K$_{2}$ZnSi$_{2}$O$_{6}$ (C222$_{1}$) / DFT (r2SCAN) (remark: without LO-TO splitting) / highest zone-center phonon frequency: 1041 cm-1